| Crystal | Space group | Method | Result |
|---|---|---|---|
| C<sub>21</sub>H<sub>14</sub>BrNO | P-1 | r2SCAN+rVV10 | size of the N NMR quadrupolar coupling C<sub>Q</sub> 3.37 MHz; frequency of the uppermost N NQR line 3.01 MHz; principal EFG component V<sub>zz</sub> at the Br site 72.4 ×10²¹ V/m²; Br-site field-gradient asymmetry parameter 0.12; size of the Br NMR quadrupolar coupling C<sub>Q</sub> 540 MHz; frequency of the uppermost Br NQR line 271 MHz |
| ZrNb | P4/nmm | r2SCAN | size of the Nb NMR quadrupolar coupling C<sub>Q</sub> 41.1 MHz; frequency of the uppermost Nb NQR line 6.85 MHz |
| RbNaRuO4 | P21/m | r2SCAN | size of the Na NMR quadrupolar coupling C<sub>Q</sub> 1.30 MHz; frequency of the uppermost Na NQR line 0.723 MHz; principal EFG component V<sub>zz</sub> at the Ru site -2.44 ×10²¹ V/m²; Ru-site field-gradient asymmetry parameter 0.79; size of the Ru NMR quadrupolar coupling C<sub>Q</sub> 27.2 MHz; frequency of the uppermost Ru NQR line 7.44 MHz |
| CuMnAsS<sub>4</sub> | Imma | r2SCAN | size of the Mn NMR quadrupolar coupling C<sub>Q</sub> 3.06 MHz; frequency of the uppermost Mn NQR line 0.899 MHz; principal EFG component V<sub>zz</sub> at the As site 1.84 ×10²¹ V/m²; As-site field-gradient asymmetry parameter 0.29; size of the As NMR quadrupolar coupling C<sub>Q</sub> 13.9 MHz; frequency of the uppermost As NQR line 7.03 MHz |
| hexagonal rhenium diboride | - | r2SCAN | size of the B NMR quadrupolar coupling C<sub>Q</sub> 0.598 MHz; frequency of the uppermost B NQR line 0.299 MHz |
| CaCuAu | C2/m | r2SCAN | size of the Cu NMR quadrupolar coupling C<sub>Q</sub> 16.7 MHz; frequency of the uppermost Cu NQR line 8.36 MHz |
| MnGaAm<sub>2</sub>O<sub>6</sub> | P2<sub>1</sub>/c | r2SCAN+U | size of the Ga NMR quadrupolar coupling C<sub>Q</sub> 38.9 MHz; frequency of the uppermost Ga NQR line 20.8 MHz |
| CsCe2Br6 | P-31m | r2SCAN+U | size of the Br NMR quadrupolar coupling C<sub>Q</sub> 42.9 MHz; frequency of the uppermost Br NQR line 21.6 MHz |
| CsRb<sub>2</sub>SbBr<sub>6</sub> | P2<sub>1</sub>/c | r2SCAN+rVV10 | size of the Rb NMR quadrupolar coupling C<sub>Q</sub> 9.09 MHz; frequency of the uppermost Rb NQR line 4.69 MHz; principal EFG component V<sub>zz</sub> at the Sb site -2.26 ×10²¹ V/m²; Sb-site field-gradient asymmetry parameter 0.54; size of the Sb NMR quadrupolar coupling C<sub>Q</sub> 29.7 MHz; frequency of the uppermost Sb NQR line 8.48 MHz |
| ordered Mg<sub>0.25</sub>Zn<sub>0.75</sub>Ni | P4/mmm | r2SCAN | size of the Ni NMR quadrupolar coupling C<sub>Q</sub> 6.57 MHz; frequency of the uppermost Ni NQR line 3.32 MHz |
| NiPdCuAl | I-4m2 | r2SCAN | size of the Pd NMR quadrupolar coupling C<sub>Q</sub> 83.7 MHz; frequency of the uppermost Pd NQR line 25.1 MHz; principal EFG component V<sub>zz</sub> at the Cu site -1.91 ×10²¹ V/m²; Cu-site field-gradient asymmetry parameter 0.00; size of the Cu NMR quadrupolar coupling C<sub>Q</sub> 10.1 MHz; frequency of the uppermost Cu NQR line 5.07 MHz |
| BaH2S8 | P-1 | r2SCAN+rVV10 | size of the H NMR quadrupolar coupling C<sub>Q</sub> 0.138 MHz; frequency of the uppermost H NQR line 0.109 MHz |
| CsHgZnF<sub>6</sub> | Imma | r2SCAN | size of the Zn NMR quadrupolar coupling C<sub>Q</sub> 3.27 MHz; frequency of the uppermost Zn NQR line 0.885 MHz |
| NaTiCl<sub>2</sub>F<sub>2</sub> | C2/c | r2SCAN+U | size of the Ti NMR quadrupolar coupling C<sub>Q</sub> 14.8 MHz; frequency of the uppermost Ti NQR line 3.17 MHz; principal EFG component V<sub>zz</sub> at the Cl site 9.50 ×10²¹ V/m²; Cl-site field-gradient asymmetry parameter 0.88; size of the Cl NMR quadrupolar coupling C<sub>Q</sub> 18.8 MHz; frequency of the uppermost Cl NQR line 10.5 MHz |
| Ba<sub>2</sub>Pd<sub>2</sub>Sb | C2/c | r2SCAN+rVV10 | size of the Pd NMR quadrupolar coupling C<sub>Q</sub> 257 MHz; frequency of the uppermost Pd NQR line 75.7 MHz; principal EFG component V<sub>zz</sub> at the Sb site 13.8 ×10²¹ V/m²; Sb-site field-gradient asymmetry parameter 0.43; size of the Sb NMR quadrupolar coupling C<sub>Q</sub> 181 MHz; frequency of the uppermost Sb NQR line 52.6 MHz |
| monoclinic EuSb₂F₁₂ | C2, #5 | r2SCAN+rVV10 | size of the Sb NMR quadrupolar coupling C<sub>Q</sub> 74.7 MHz; frequency of the uppermost Sb NQR line 22.2 MHz |
| kesterite Cu2ZnGeS4 | I-4 | r2SCAN | size of the Ge NMR quadrupolar coupling C<sub>Q</sub> 0.454 MHz; frequency of the uppermost Ge NQR line 0.076 MHz; principal EFG component V<sub>zz</sub> at the S site 12.4 ×10²¹ V/m²; S-site field-gradient asymmetry parameter 0.25; size of the S NMR quadrupolar coupling C<sub>Q</sub> 20.8 MHz; frequency of the uppermost S NQR line 10.5 MHz |
| cubic Zn<sub>2</sub>Ti<sub>3</sub>O<sub>8</sub> | - | r2SCAN | size of the Ti NMR quadrupolar coupling C<sub>Q</sub> 24.9 MHz; frequency of the uppermost Ti NQR line 5.32 MHz |
| Sr3TiVO7 | I4mm | r2SCAN+U | size of the V NMR quadrupolar coupling C<sub>Q</sub> 7.74 MHz; frequency of the uppermost V NQR line 1.66 MHz |
| xenon(II) fluoride nitrate | P2<sub>1</sub>/c | r2SCAN+rVV10 | size of the N NMR quadrupolar coupling C<sub>Q</sub> 0.879 MHz; frequency of the uppermost N NQR line 0.677 MHz; principal EFG component V<sub>zz</sub> at the F site 24.0 ×10²¹ V/m²; F-site field-gradient asymmetry parameter 0.01 |
| K<sub>2</sub>C<sub>2</sub>O<sub>4</sub>·H<sub>2</sub>O | C2/c | r2SCAN | size of the H NMR quadrupolar coupling C<sub>Q</sub> 0.223 MHz; frequency of the uppermost H NQR line 0.174 MHz; principal EFG component V<sub>zz</sub> at the C site 3.88 ×10²¹ V/m²; C-site field-gradient asymmetry parameter 0.22 |
| Li2RuF6 | P42/mnm | r2SCAN | size of the Ru NMR quadrupolar coupling C<sub>Q</sub> 250 MHz; frequency of the uppermost Ru NQR line 74.9 MHz |
| ordered Sc<sub>7</sub>Zr<sub>0.5</sub>Ti<sub>0.5</sub> | Amm2 | r2SCAN | size of the Ti NMR quadrupolar coupling C<sub>Q</sub> 10.1 MHz; frequency of the uppermost Ti NQR line 1.99 MHz |
| C<sub>14</sub>H<sub>11</sub>NO<sub>2</sub>S | P-1 | r2SCAN+rVV10 | size of the S NMR quadrupolar coupling C<sub>Q</sub> 6.35 MHz; frequency of the uppermost S NQR line 3.20 MHz |